According to PBEsol, cubic intermetallic Rh₃Co (space group Pm3̄m) (-0.75% uniaxial strain along [110]) has an orbital part of the moment on the most strongly magnetic element of 0.085 Bohr magnetons, a strain energy of 1.004 meV per atom and an axial stress under uniaxial loading (tensile positive) of -2.999 GPa.
At the PBEsol level, Cr3Ge (space group Fm-3m) shows an orbital part of the moment on the most strongly magnetic element of 0.001 Bohr magnetons.